Calculated properties

Formula, Space group, Functional, Remark, Result
tetragonal Na₃AgCl₄, I4/mmm, r²SCAN, -, "rate of change of the band gap with pressure -11.0 meV/GPa; theoretical slope of Eg versus the natural logarithm of volume 0.35 eV; theoretical direct band gap deformation potential ∂Eg,dir/∂ln V -2.54 eV; bulk modulus under hydrostatic loading 32.0 GPa"
TiCr₂/AlP (001), -, r²SCAN with HSE06 band edges, this method failed its lab check, Schottky barrier height for electrons 0.63 eV; Schottky barrier height for holes 1.62 eV